Computed values

## B1 MgO, lithium–titanium defect pair (Li$_\text{Mg}$–Ti$_\text{Mg}$)
hybrid DFT (HSE06) results
total magnetisation (charge state +1): 0 μ_B
total magnetisation (charge state 0): 1 μ_B
total magnetisation (charge state -1): 2 μ_B

## Ba4As2Se (Fd-3m)
r²SCAN+rVV10 results
mean Ba on-site force constant: 63 N/m
mean As on-site force constant: 67 N/m
mean Se on-site force constant: 48 N/m

## ErPt$_2$ Laves phase
DFT (r2SCAN) results
incompressibility: 185 GPa

## Pb2MnWO6 (Fm-3m)
hybrid DFT (HSE06) results
ion-clamped dielectric constant: 5.92
optical refractive index: 2.43
birefringence Δn: 0.000
normal-incidence reflectance below the band gap: 0.174
electronic contribution to the polarizability: 19.7 Å³ per formula unit